{"formula": "Cs₂RbK₃Sb₂", "sg": "P4̄m2", "xc": "r2SCAN", "magnetic moment per formula unit [μB]": 0.00}
{"formula": "Sr₈Ru₁₅As₁₆", "sg": "P4̄m2", "xc": "r2SCAN", "magnetic moment per formula unit [μB]": 0.00}
{"formula": "FeIn₂Se₃S", "sg": "P4₁", "xc": "HSE06+D3", "magnetic moment per formula unit [μB]": 0.00}
{"formula": "CPN3", "sg": "P63/mmc", "xc": "r2SCAN+rVV10", "magnetic moment per formula unit [μB]": 0.00}